[PBEsol+SOC] tetragonal CoNiPt₄ (P4/mmm): density of states within about 0.2 eV of the Fermi level = 1.294 states/eV per atom, largest spin moment on one atom = 1.899 μB, largest orbital moment on one atom, in size = 0.057 μB
[r²SCAN] monoclinic MnNa₂NpS₄ (P2/m): mean electron mass = 5.10 electron masses
[MACE-MPA-0 (machine-learned potential)] monoclinic HfIn (P2₁/m): volume = 21.8 Å³ per atom
[PET-OMat-S (machine-learned potential)] cubic CuGaPtSc (F-43m): bulk modulus = 127 GPa
[HSE] As2Te0.722Se2.278 (C2/m), random alloy: theoretical band gap with spin-orbit coupling = 0.92 eV, theoretical least direct gap = 1.08 eV, theoretical gap bowing = 0.33 eV
[GGA-PBEsol] Cu2ScAlO4 (R-3m), 1 + 1 superlattice (remark: doubtful: two programs disagree under PBEsol): hole mass (harmonic mean over directions) = 1.079 m_e
[rVV10] trigonal AlGa₂InP₄ (P3m1), Tl_In defect, 1 in 4: theoretical widest gap near the Fermi level = 0.863 eV, theoretical gap between filled and empty levels = 0.863 eV
[r²SCAN] triclinic Ge₂Na₂O₇Zr (P-1): elastic constant (C24) = 3.6 GPa, elastic constant (C25) = 5.4 GPa, elastic constant (C26) = 0.7 GPa, elastic constant (C34) = -2.0 GPa, elastic constant (C35) = 4.0 GPa, elastic constant (C36) = -7.4 GPa